We ran DFT (r2SCAN) on Ta5NbRu4 (C2/m) and found that its conventional cell volume is 321.4 Å³ and its number of atoms in the cell is 20.
We ran DFT (r2SCAN) on FeRhPdGa (No. 216) and found that its conventional cell volume is 220.5 Å³ and its number of formula units Z is 4.